crystal & space group & system & method & remark & result \\
\hline
rhombohedral BiInSe2 & R3m & uniaxial strain ε = +0.5% along [1-100] & rVV10 & - & directionally averaged hole effective mass (harmonic mean) 0.130 m_0; strain energy per atom 0.095 meV/atom; uniaxial stress σ (positive in tension) 0.186 GPa \\
orthorhombic Mg3TeS2 & Cmc21 & - & TPSS & doubtful & directionally averaged hole effective mass (harmonic mean) 3.047 m_0 \\
cubic PdSrF6 & Fm-3m & - & PBEsol & doubtful & directionally averaged hole effective mass (harmonic mean) 5.521 m_0 \\
rhombohedral rubidium dibromoiodide (RbIBr2) & R-3m & uniaxial strain ε = +1.2% along [0001] & PBEsol & - & directionally averaged hole effective mass (harmonic mean) 1.907 m_0; strain energy per atom 0.194 meV/atom; uniaxial stress σ (positive in tension) 0.102 GPa \\
rhombohedral SnAsS3 & R-3 & - & optB88-vdW & - & directionally averaged hole effective mass (harmonic mean) 0.713 m_0; G_VRH 7.61 GPa; polycrystalline Young's modulus (Hill) 20.78 GPa; C11 46.04 GPa; C12 32.28 GPa; C13 15.68 GPa \\
orthorhombic CuAg2F4 & Cmce & ε_biax = +1% in the (001) plane & PBEsol & - & directionally averaged hole effective mass (harmonic mean) 1.585 m_0; highest spin magnetic moment among all atomic sites 0.642 μ_B; strain energy per atom 0.579 meV/atom; mean in-plane stress σ∥ (positive = tensile) 0.777 GPa \\
monoclinic AlMg2NaSeS3 & Cm & ε_biax = -1% in the (010) plane & PBEsol & doubtful & directionally averaged hole effective mass (harmonic mean) 1.567 m_0 \\
monoclinic InAl5N5As & Cm & - & PBEsol & - & directionally averaged hole effective mass (harmonic mean) 0.442 m_0; mixing enthalpy with respect to P31m In6N5As and P31m Al6N5As 40.57 meV/atom \\